Simulation summary

ScZr4Zn5 in P4/mmm / r²SCAN / energy above hull 5 meV/atom / cohesive energy 3.75 eV/atom / states at Fermi level 0.53 per eV per atom / unenhanced Sommerfeld coefficient 12.5 mJ/(mol K²) / density 6.67 g/cm³